DFT results

[HSE06] Zr2PdAuCu2In2 [P-4m2]: volume of the unit cell = 140.6 Å³, number of formula units Z = 1
[rev-vdW-DF2] monoclinic GeAs [C2/m]: unit-cell volume = 561.8 Å³, number of formula units Z = 12, volume per atom = 23.41 Å³
[PET-OMAD-S (machine-learned potential)] Pt-Cd-Al compound Pt3Cd3Al2 [Pmm2]: unit-cell volume = 130.2 Å³, number of atoms in the cell = 8
[PBEsol] Rb2CuPo2 [Ibam]: unit cell volume (20 atoms) = 774.9 Å³
[r²SCAN+D3(BJ)] W3NbS4Te4 [P3m1]: cell volume V (Z = 1) = 259.8 Å³, volume per atom = 21.65 Å³
[PBEsol] SrCaPCl [P4/mmm]: volume of the unit cell = 104.3 Å³, number of atoms in the cell = 4
[BEEF-vdW] Ga-Mg-Bi compound Ga2Mg5Bi [I4/mmm]: volume of the conventional unit cell = 360.2 Å³, number of atoms in the cell = 16
[r²SCAN] Y-Ru-Ga compound Y2RuGa8 [P4/mmm]: unit cell volume = 202.5 Å³, number of atoms in the cell = 11
[PBEsol] Y3AsO6 [R-3]: unit cell volume (hexagonal axes, 60 atoms) = 846.1 Å³
[r²SCAN] CuAg3Ge4P4S4 [R3m]: unit cell volume (hexagonal axes) = 998.7 Å³, number of atoms in the cell = 48
[r²SCAN] silver gold antimonide Ag6AuSb [P4/mmm]: cell volume V = 146.5 Å³, number of atoms in the cell = 8
[r²SCAN+U] mercury nickel oxide HgNi5O6 [R-3m]: cell volume (hexagonal axes) = 369.0 Å³, number of formula units Z = 3
[r²SCAN] lanthanum osmium silicide La4OsSi [C2/c]: cell volume (24 atoms) = 711.1 Å³
[OFR2] Ca-Ag-Ga compound Ca3Ag2Ga9 [Immm]: cell volume = 525.6 Å³, number of atoms in the cell = 28
[PBEsol] manganese carbide Mn2C [I4/mcm]: volume of the conventional unit cell (12 atoms) = 99.30 Å³
[MACE-MPA-0 (machine-learned potential)] CoPt2Al4 [C2/m]: unit cell volume = 208.6 Å³, number of formula units Z = 2